Q: What does GGA-PBEsol give for monoclinic SrAsP$_{2}$ [Cm, No. 8]?
A: The volume of the unit cell (Z = 4) is 357.3 Å³.

Task: estimate the r2SCAN meta-GGA result for Sn2SeS [P4/mmm].
Answer: cell volume 103.4 Å³ and number of formula units Z 1